Calculated properties

Calculations on InAlZn₂Rh₂Ir₂ [P-42m] with r2SCAN+SOC (remark: doubtful: it includes the strain energy of another functional's geometry) yield an energy of mixing ΔE_mix (reference states: IrRhZnAl and IrRhZnIn, both in space group P-43m) of 27.58 meV atom⁻¹.